First-principles data

r²SCAN+rVV10 run on CaSn4Se5 in Immm finished: distance to the next valence band = 0.68 eV
r²SCAN run on CdGaPS in R3m finished: distance to the next valence band = 0.00 eV
r²SCAN+rVV10 run on Li3TeSe3Cl in R3m finished: distance to the next valence band = 0.29 eV
r²SCAN run on Ta₂FePtSn₂ in #122 finished: distance to the next valence band = 0.00 eV
r²SCAN+rVV10 run on Cs2PtPo2 in Immm finished: distance to the next valence band = 0.19 eV
r²SCAN run on TlAlCr₂O₈ in #12 finished: distance to the next valence band = 0.00 eV
r²SCAN run on glaserite-type Rb₃Lu(PO₄)₂ finished: distance to the next valence band = 0.00 eV
r²SCAN run on NaAg₃S₂ in #227 finished: distance to the next valence band = 0.00 eV
r²SCAN run on YNb2O5N in P1 finished: distance to the next valence band = 0.01 eV
r²SCAN run on NaBa₄CuO₄(CO₃)₂ in #121 finished: distance to the next valence band = 0.23 eV
r²SCAN+rVV10 run on Ca₄AsCl₅ in #12 finished: distance to the next valence band = 0.69 eV
r²SCAN run on BeAlF₅ in #15 finished: distance to the next valence band = 0.09 eV